Calculated properties

Al3GaAs2N2 (Fmm2); PBE; unit cell volume: 530.1 Å³; number of atoms in the cell: 32; volume per atom: 16.57 Å³